1. Cu3 S3 Te1 V1 in R3m: r2SCAN+rVV10 mass per unit volume 4.75 g/cm³, E<sub>hull</sub> (compound itself excluded from the hull) 4 meV per atom, atomization energy per atom 4.23 eV atom⁻¹
2. non-crystalline Nb<sub>0.4</sub>Ti<sub>0.38</sub>La<sub>0.22</sub>O<sub>2.09</sub>: r2SCAN+rVV10 (remark: a learned potential made the glass) mass density ρ<sub>m</sub> 4.904 g/cm³, Young's modulus of elasticity 95.427 GPa, average cation CN 6.144, mean bond distance 2.118 Å, energy of formation ΔE<sub>f</sub> -3.247 eV atom⁻¹
3. C1 N3 Os1 Re1 in P2<sub>1</sub>: r2SCAN mass per unit volume 13.12 g/cm³, E<sub>hull</sub> (compound itself excluded from the hull) 572 meV per atom, atomization energy per atom 5.74 eV atom⁻¹, total DOS at the Fermi energy 0.10 per eV per atom
4. Au1 Ba3 Ir1 in P2<sub>1</sub>/m: optB86b-vdW mass per unit volume 7.66 g/cm³, E<sub>hull</sub> (compound itself excluded from the hull) 35 meV per atom, total DOS at the Fermi energy 0.84 per eV per atom
5. Ag2 Rh2 S6 Ti1 in C2/m: r2SCAN (remark: elastically unstable) mass per unit volume 5.33 g/cm³
6. Sc2Zr9TiB24 in P6/mmm: r2SCAN mass per unit volume 5.56 g/cm³, E<sub>hull</sub> (compound itself excluded from the hull) 6 meV per atom, atomization energy per atom 6.95 eV atom⁻¹, total DOS at the Fermi energy 0.11 per eV per atom
7. non-crystalline Al<sub>0.64</sub>Zn<sub>0.36</sub>O<sub>1.32</sub>: r2SCAN+rVV10 (remark: a learned potential made the glass) mass density ρ<sub>m</sub> 3.836 g/cm³, Young's modulus of elasticity 115.505 GPa, average cation CN 4.271, mean bond distance 1.855 Å, energy of formation ΔE<sub>f</sub> -2.702 eV atom⁻¹
8. non-crystalline Sn<sub>0.32</sub>Zn<sub>0.29</sub>Ga<sub>0.25</sub>In<sub>0.14</sub>O<sub>1.515</sub>: r2SCAN+rVV10 (remark: a learned potential made the glass) mass density ρ<sub>m</sub> 6.012 g/cm³, Young's modulus of elasticity 101.241 GPa, average cation CN 4.946, mean bond distance 2.016 Å, energy of formation ΔE<sub>f</sub> -1.765 eV atom⁻¹
9. Bi1 Ca1 O5 V1 in Pbca: r2SCAN+U mass per unit volume 5.31 g/cm³, E<sub>hull</sub> (compound itself excluded from the hull) -37 meV per atom
10. Al1 As3 Mn3 in C222<sub>1</sub>: r2SCAN+rVV10 mass per unit volume 4.76 g/cm³, E<sub>hull</sub> (compound itself excluded from the hull) 23 meV per atom, atomization energy per atom 3.77 eV atom⁻¹
11. Si4 Tc3 Y2 in P2<sub>1</sub>/c: r2SCAN mass per unit volume 6.69 g/cm³, E<sub>hull</sub> (compound itself excluded from the hull) -27 meV per atom, atomization energy per atom 5.83 eV atom⁻¹, total DOS at the Fermi energy 0.45 per eV per atom
12. Ba3Mo2O9 in R-3c: HSE06 mass per unit volume 5.99 g/cm³